First-principles data

r2SCAN predicts that Ag₂PdRuF₈ (silver palladium ruthenium fluoride) in P1̄, triclinic (remark: without LO-TO splitting) has an ω_max(Γ) of 572 cm-1.
r2SCAN gives the La-Pd-In-Sn compound La₂Pd₃InSn₄ in P4̄m2, tetragonal a worst-axis ρ_0λ of 39.7 ×10⁻¹⁶ Ω m².
r²SCAN+rVV10 gives SrCa8Sb6 in R-3 a nearest-neighbour bond length d(Ca–Sb) of 3.06 angstrom and a nearest-neighbour bond length d(Sr–Sb) of 3.45 angstrom.
HSE06 gives the (0001) surface of Sr2CuAgAs2 in P-6m2 (ending in half a plane of Sr over AgAs, from the bulk band edges) (remark: The ionisation energy lies outside the usual range, so it may be wrong) a surface electron affinity (EA) of 0.80 eV.
PBEsol predicts that MgCd₄S₂Se₃ in R3m, rhombohedral (-4.5% [0001] uniaxial strain) (remark: doubtful) has an average ε_∞ of 6.744 and a n_avg (long-wavelength limit, mean over directions) of 2.597.
r2SCAN gives YMg4Au5 in P4/mmm an yttrium 4d density of states at the Fermi energy per eV per yttrium atom of 0.80 and a gold 5d density of states at the Fermi energy per eV per gold atom of 0.061.
r2SCAN predicts that ScGa₇N₈ (scandium gallium nitride) in Cm, monoclinic (remark: signs depend on the cell's orientation) has a linear electro-optic coefficient r42 of -0.69 pm/V, a linear electro-optic coefficient r23 of -0.69 pm/V, a linear electro-optic coefficient r33 of 0.67 pm/V, a linear electro-optic coefficient r53 of 0.40 pm/V, a linear electro-optic coefficient r62 of 0.36 pm/V and a linear electro-optic coefficient r31 of 0.28 pm/V.
r2SCAN gives the Y-Rh-Ga compound Y₂Rh₃Ga₅ in Ibam, orthorhombic a real permittivity ε′ at 633 nm of -0.09 and an imaginary part of the dielectric function at 633 nm of 18.
r²SCAN+U gives Ba₃FeSbO₇ in I4mm, tetragonal a magnitude of the spin contribution to the iron magnetic moment in the presence of SOC of 3.84 μ_B.
r²SCAN+rVV10 predicts that Tl₃BSe₂S in P2₁/m, monoclinic has a volume per atom of 26.4 Å^3/atom.
r²SCAN+U predicts that MgCoPdO₄ (magnesium cobalt palladium oxide) in Imma, orthorhombic has a mean force-constant self-term for Mg of 173 N/m, a mean force-constant self-term for Co of 198 N/m, a mean force-constant self-term for Pd of 595 N/m and a mean force-constant self-term for O of 211 N/m.
r2SCAN predicts that the Ta-Ru-Sn compound Ta₂Ru₃Sn₂ in R3m, rhombohedral has an rms atomic displacement of tantalum per Cartesian direction at 0 K of 0.028 angstrom, an rms atomic displacement of ruthenium per Cartesian direction at 0 K of 0.031 angstrom and an rms atomic displacement of tin per Cartesian direction at 0 K of 0.032 angstrom.
BEEF-vdW gives the Co-Cu-In compound CoCuIn in I4mm, tetragonal (remark: without LO-TO splitting) an ω_max(Γ) of 195 cm-1.
HSE06 gives Se substituting for S (3-fold site) in K2SrZn2S4 in C2/m (1 in 24) a substitution energy E_sub of 0.08 eV.
r2SCAN predicts that the (100) surface of ErPdSn in Pnma (ending in Er over PdSn) has a shift of the outer Er atoms toward the vacuum, relative to the slab midplane of -0.37 angstrom.
HSE06 gives MgTeMoO6 in P21212 (+2% biaxial strain in the (001) plane) a calculated band-gap energy of 4.24 eV.